{"compound": "orthorhombic Y2AlTe", "space_group": "Cmcm", "method": "Eliashberg theory (on r²SCAN's linear response, with PBEsol's spin-orbit correction)", "r2SCAN electronic specific heat coefficient γ, including any spin-orbit correction [mJ/(mol K²)]": 8.18, "T_c (anisotropic Eliashberg, r2SCAN, any SOC correction included) [K]": 0.0, "electron-phonon coupling strength": 0.33, "superconducting critical temperature T_c from the isotropic Eliashberg equations [K]": 0.0, "electron–phonon coupling constant times mean square phonon energy (r2SCAN, including any spin–orbit correction) [meV²]": 101, "α²F-weighted log-average phonon energy from r2SCAN, including any correction for SOC [meV]": 13.6}
{"compound": "trigonal ScAsS", "space_group": "P3m1", "system": "spin-orbit: if heavy", "method": "r²SCAN with the coupling to phonons", "r2SCAN electronic specific heat coefficient γ, including any spin-orbit correction [mJ/(mol K²)]": 3.34}